TaVB (Pnma) by r²SCAN → modulus of rigidity 171 GPa, Young's modulus E 421 GPa, Poisson's ratio 0.23, mass density 11.2 g/cm^3, K 261 GPa, universal anisotropic index 0.14
P63/mmc Nd(0001) on P21/c Ag2SiS3(10-1) by r²SCAN+rVV10 with HSE06 band edges (remark: this method failed a lab check: a barrier's change between two metals on one substrate; 4f levels left out) → n-type barrier height 0.654 eV, p-type barrier height 1.85 eV
Y$_{4}$Si$_{7}$ (Pmm2, no. 25) by r²SCAN → absorptive part of the interband relative permittivity at 0.5 eV 79, absorptive part of the interband relative permittivity at 0.75 eV 50, absorptive part of the interband relative permittivity at 1 eV 38, absorptive part of the interband relative permittivity at 1.25 eV 33, absorptive part of the interband relative permittivity at 1.5 eV 26, absorptive part of the interband relative permittivity at 2 eV 21
GeSe (R-3m), at 300 K by r²SCAN+rVV10 → 50% quantile of the κ$_{L}$-weighted phonon frequency distribution 47 cm-1, 90% quantile of the κ$_{L}$-weighted phonon frequency distribution 102 cm-1
CdZn5Se6 (P3m1), on the lattice of MgZn5Se6 by PBEsol → frequency of the lowest Γ-point optical mode (negative values denote imaginary frequencies) 26.97 cm-1
TiAl(101) on Ta2B(101) (CuAl2 structure) by r²SCAN+rVV10 → W$_{sep}$ 3.95 J/m², metal–substrate work of adhesion W$_{a}$ (not exceeding 2σ_metal) 3.95 J/m², equilibrium wetting angle θ$_{eq}$ 22 deg, interfacial distance 1.85 Å
Hf$_{2}$TiS$_{6}$ (C2/m, no. 12) by HSE06 + SOC → intrinsic Seebeck coefficient at 600 K with DOS scattering 446 μV K⁻¹, intrinsic Seebeck coefficient at 900 K with DOS scattering 368 μV K⁻¹
WPt2 (Immm) by r²SCAN+SOC → near-Fermi-level density of states (DOS, window half-width ≈ 0.4 eV) 0.495 states/eV per atom
Ba$_{8}$V$_{7}$O$_{22}$ (C2/m, no. 12), (001) facet, top layer Ba, then O, from the bulk band edges by HSE06 (remark: The ionisation energy lies outside the usual range, so it may be wrong) → surface ionization potential (IP) 2.7 eV
Ca$_{2}$Ru$_{2}$CAs$_{2}$ (C2/m, no. 12) by r²SCAN → reflectivity at 450 nm 44 %, reflectivity at 550 nm 42 %, reflectivity at 633 nm 42 %, reflectivity at 650 nm 42 %
C$_{8}$H$_{8}$Cl$_{2}$CuN$_{4}$O$_{8}$ (C2/c, no. 15) by r²SCAN+rVV10 → stiffness coefficient c$_{46}$ -1.2 GPa
NiCu$_{44}$Ge$_{5}$ (Pmm2, no. 25), (001) facet by RPBE (remark: relaxed again to a volume 9% larger than its try's) → E$_{ad}$ of H using RPBE -0.29 eV, OH adsorption energy using the revised PBE functional of Hammer, Hansen and Nørskov -0.25 eV, H adsorption energy minus OH adsorption energy (RPBE) -0.04 eV